| crystal | space group | case | theory | remark | result |
|---|---|---|---|---|---|
| Si3CGe2 | Cm, monoclinic | - | DFT-PBEsol | - | DOS within ~0.4 eV of E_F 0.068 states/eV per atom |
| YHfPd2 | R-3m, rhombohedral | - | DFT (r2SCAN) | - | N(E_F) 0.70 per eV per atom |
| Zn2SnSiN4 | Pmn21, orthorhombic | Li_Zn center, in equilibrium with the phases into which the crystal would decompose | r²SCAN with HSE06 band edges | further charges may be stable | charge-state +1 formation energy (E_F at the VB maximum) 2.68 eV; charge-state 0 formation energy (E_F at the VB maximum) 2.11 eV; charge-state -1 formation energy (E_F at the VB maximum) 2.55 eV |
| NdPS | Pnma, orthorhombic | at 300 K | DFT (r2SCAN) | - | single-grain lattice thermal conductivity κ_l (a axis, 100 nm grain) 4.1 W/m·K; lattice thermal conductivity κ_L of an individual 100 nm crystallite along the b axis 5.7 W/m·K; lattice thermal conductivity along the c axis within a single 100 nm grain 1.9 W/m·K |
| CsAgPo | P4/nmm, tetragonal | +1% biaxial strain in the (001) plane | TASK | - | theoretical smallest direct gap 1.732 eV |
| SrNi3Ge2 | P63/mmc | (11-20) surface, no spin | DFT (r2SCAN) | - | surface energy 1.3 J/m^2 |
| monoclinic dibarium magnesium disilicate | - | Li_Mg center | r²SCAN with HSE06 band edges | further charges may be stable | acceptor ionization energy (0/-) 1.75 eV; transition level ε(0/-) measured down from the CBM 4.51 eV |
| Y2Ru3Si5 | P4/mnc, tetragonal | - | DFT (r2SCAN) | - | ω_p 1.68 eV; RMS Fermi velocity 2.87 ×10⁵ m/s; ρ·λ 52.5 ×10⁻¹⁶ Ω m²; smallest intraband plasma frequency 1.45 eV; maximum plasma frequency 2.06 eV; ρλ product along the best axis 36.9 ×10⁻¹⁶ Ω m² |